Formula	Space group	Method	Lattice thermal conductivity at 300 K by Slack's formula [W/(m K)]
WTe3O12	R-3	Slack's formula on r2SCAN+rVV10's elastic constants	38.4
triclinic KNaNi2O4	P1, #1	Slack's formula on r2SCAN+U's elastic constants	0.5